Calculations on cubic HfPdAgSn (F-43m, cubic) (at the lattice parameters of HfPdAgAl) with PBEsol+SOC yield a D(E) averaged from about 0.2 eV below to about 0.2 eV above E_F of 0.329 states/eV per atom and a Fermi-surface average of v_F of 6.957 10⁵ m/s.
With DFT (r2SCAN), we obtain for orthorhombic BaCu2O3 (Cmmm, orthorhombic) a D(E) averaged from about 0.2 eV below to about 0.2 eV above E_F of 0.287 states/eV per atom.
Calculations on Ag2ZnPbTe4 (I-42m) (at 1 GPa) with r2SCAN+SOC yield a D(E) averaged from about 0.2 eV below to about 0.2 eV above E_F of 0.240 states/eV per atom.
With DFT-PBEsol, we obtain for cubic Cd2Ge (Fm-3m, cubic) a D(E) averaged from about 0.2 eV below to about 0.2 eV above E_F of 0.247 states/eV per atom, a Fermi-surface average of v_F of 9.458 10⁵ m/s, a polycrystalline shear modulus in the Voigt-Reuss-Hill approximation of 11.10 GPa, a Hill-averaged Young's modulus of 31.25 GPa, a c11 of 68.78 GPa and a c12 of 50.09 GPa.
With SCAN+rVV10, we obtain for tetragonal MgPt2Al (I4/mmm, tetragonal) a D(E) averaged from about 0.2 eV below to about 0.2 eV above E_F of 0.187 states/eV per atom and a Fermi-surface average of v_F of 11.97 10⁵ m/s.
With SCAN, we obtain for hexagonal Zr6RuIn2 (P-62m, hexagonal) a D(E) averaged from about 0.2 eV below to about 0.2 eV above E_F of 1.125 states/eV per atom.
With r2SCAN+rVV10, we obtain for a sheet of NbMoS4 a D(E) averaged from about 0.2 eV below to about 0.2 eV above E_F of 0.439 states/eV per atom.
Calculations on orthorhombic Au3SF2 (Immm, orthorhombic) (uniaxial strain ε = +2.4% along [100]) with vdW-DF3-opt1 yield a D(E) averaged from about 0.2 eV below to about 0.2 eV above E_F of 0.254 states/eV per atom, a strain energy of 1.976 meV atom⁻¹ and a uniaxial stress (tension positive) of 1.682 GPa.
With rev-vdW-DF2, we obtain for tetragonal InAl4N2P3 (I-4m2, tetragonal) a D(E) averaged from about 0.2 eV below to about 0.2 eV above E_F of 0.090 states/eV per atom.
Calculations on Ti6RuGa2 (P-62m) with r2SCAN+rVV10 yield a D(E) averaged from about 0.2 eV below to about 0.2 eV above E_F of 1.105 states/eV per atom.
Calculations on orthorhombic VCr3 (001) (Cmcm, orthorhombic) (film thickness 8.1 Å) with WC yield a D(E) averaged from about 0.2 eV below to about 0.2 eV above E_F of 0.974 states/eV per atom.
With mBEEF, we obtain for rhombohedral Ag2Ni3As (R-3m, rhombohedral) a D(E) averaged from about 0.2 eV below to about 0.2 eV above E_F of 0.621 states/eV per atom.